First-principles data

Task: estimate the DFT-r2SCAN result for PdTi6S12 [C2/m].
Answer: energy above hull 2 meV/atom, cohesive energy 5.00 eV/atom, states at Fermi level 0.22 per eV per atom, unenhanced Sommerfeld coefficient 10.1 mJ/(mol K²) and density 3.59 g/cm³

Task: estimate the r2SCAN+U+rVV10 result for MnI3 [#12].
Answer: energy above hull 105 meV/atom, states at Fermi level 0.74 per eV per atom, unenhanced Sommerfeld coefficient 7.00 mJ/(mol K²), density 5.24 g/cm³ and formation energy with spin-orbit coupling -0.538 eV/atom

Q: What does DFT-r2SCAN give for ScZr3Fe [Pnma]?
A: The energy above hull is 132 meV/atom, the cohesive energy is 5.10 eV/atom, the states at Fermi level is 0.89 per eV per atom, the unenhanced Sommerfeld coefficient is 10.45 mJ/(mol K²) and the density is 5.82 g/cm³.

Task: estimate the DFT-r2SCAN result for Sc8Cu2In [#12].
Answer: energy above hull 45 meV/atom, cohesive energy 4.06 eV/atom, states at Fermi level 0.64 per eV per atom, unenhanced Sommerfeld coefficient 16.6 mJ/(mol K²) and density 4.22 g/cm³

Task: estimate the DFT-r2SCAN result for TaZn2Al [P4/mmm].
Answer: energy above hull 43 meV/atom, cohesive energy 3.83 eV/atom, states at Fermi level 0.20 per eV per atom, unenhanced Sommerfeld coefficient 1.88 mJ/(mol K²), density 9.43 g/cm³ and formation energy with spin-orbit coupling -0.208 eV/atom

Task: estimate the r2SCAN+rVV10 result for AgMg2SnSe4 [#121].
Answer: energy above hull 132 meV/atom, cohesive energy 3.42 eV/atom, states at Fermi level 0.31 per eV per atom, unenhanced Sommerfeld coefficient 5.84 mJ/(mol K²), density 4.41 g/cm³ and formation energy with spin-orbit coupling -0.780 eV/atom

Task: estimate the DFT-r2SCAN result for Sc4Rh3Pd [R-3m].
Answer: energy above hull 16 meV/atom, cohesive energy 5.58 eV/atom, states at Fermi level 0.56 per eV per atom, unenhanced Sommerfeld coefficient 10.56 mJ/(mol K²) and density 7.32 g/cm³

Task: estimate the DFT-r2SCAN result for Y2MnC2 [#62].
Answer: energy above hull 24 meV/atom, cohesive energy 5.72 eV/atom, states at Fermi level 0.25 per eV per atom, unenhanced Sommerfeld coefficient 2.90 mJ/(mol K²) and density 5.46 g/cm³